Computed values

* RbCoBr3 [P6_3/mmc, hexagonal]: r2SCAN+U+rVV10 maximum local spin magnetic moment μ_spin within a sphere 2.65 Bohr magnetons, stabilization energy of the best altermagnetic state over the best competing magnetic state -1.3 meV per magnetic atom [experiment: ordered moment 3.4 μB (for Co, 4.4 K)]
* Be3Mn4Si3O12Te [P-43n, cubic]: r2SCAN+U maximum local spin magnetic moment μ_spin within a sphere 4.12 Bohr magnetons, splitting between spin-up and spin-down bands averaged over the top 1 eV of filled states 0.016 eV, avg. spin splitting (CBM to CBM + 1 eV) 0.021 eV, stabilization energy of the best altermagnetic state over the best competing magnetic state 0.1 meV per magnetic atom
* BiIn2CrO6 [R3, rhombohedral]: r2SCAN+U maximum local spin magnetic moment μ_spin within a sphere 2.47 Bohr magnetons
* Y2Fe2CP2 [C2/m]: r2SCAN maximum local spin magnetic moment μ_spin within a sphere 1.60 Bohr magnetons
* Mg14ZnFeO16 [Pmmm]: r2SCAN+U maximum local spin magnetic moment μ_spin within a sphere 3.43 Bohr magnetons
* ScMnSi [P4/nmm]: r2SCAN maximum local spin magnetic moment μ_spin within a sphere 3.30 Bohr magnetons
* CaV4O8 [Cm, monoclinic]: r2SCAN+U maximum local spin magnetic moment μ_spin within a sphere 1.44 Bohr magnetons
* Ra2UPuO6 [Fm-3m, cubic]: r2SCAN+U maximum local spin magnetic moment μ_spin within a sphere 4.32 Bohr magnetons